Simulation summary

4H-SiC [P63mc], interstitial F next to interstitial O by r2SCAN meta-GGA -> metastable (0/+) charge transition level above the VBM 0.89 eV, metastable (−/0) charge transition level above the VBM 0.40 eV
aluminum nitride AlN, complex of an O atom occupying a N lattice site and interstitial N (O_N–Nᵢ) by r2SCAN meta-GGA -> metastable (−/0) charge transition level above the VBM 3.18 eV
HfSiO4 [I41/amd], P on Si's site next to Ti on Hf's site by HSE06 hybrid DFT -> metastable (4−/3−) charge transition level above the VBM 7.09 eV, metastable (4−/3−) charge transition level below the CBM 0.15 eV
β-Ga₂O₃, complex of a C atom occupying an O lattice site and a Sn atom occupying a Ga lattice site (C_O–Sn_Ga) by HSE06 hybrid DFT -> metastable (0/+) charge transition level above the VBM 3.24 eV, metastable (0/+) charge transition level below the CBM 0.94 eV, metastable (−/0) charge transition level above the VBM 3.11 eV, metastable (−/0) charge transition level below the CBM 1.08 eV